When B8 Ni6 Ta1 Zr6 [P6/m] is calculated with PBE, the unit cell volume (Z = 1) is 249.9 Å³ and the volume per atom is 11.90 Å³.
When Hf3CuAu2Al3 [P-62m] is calculated with r2SCAN, the unit-cell volume is 157.0 Å³, the number of formula units Z is 1 and the volume per atom is 17.44 Å³.
We ran PBEsol on α-cesium lead triiodide and found that its cell volume (5 atoms) is 245.7 Å³.
When Al1 Ga1 Hf1 Sc1 [Imma] is calculated with MACE-MPA-0 (machine-learned potential), the conventional cell volume (16 atoms) is 298.3 Å³.
We ran r2SCAN on LiCl [Pm-3m] and found that its volume of the conventional unit cell is 34.47 Å³ and its number of atoms in the cell is 2.
We ran PBEsol on C1 Ge4 [C2/m] and found that its volume of the unit cell is 358.6 Å³, its number of atoms in the cell is 20 and its volume per atom is 17.93 Å³.
We ran PBEsol+D3 on β-beryllia and found that its cell volume V (Z = 4) is 57.49 Å³ and its volume per atom is 7.186 Å³.
We ran PBEsol on Ge6 Ta1 Zr2 [C222] and found that its volume of the conventional unit cell is 304.8 Å³, its number of formula units Z is 2 and its volume per atom is 16.93 Å³.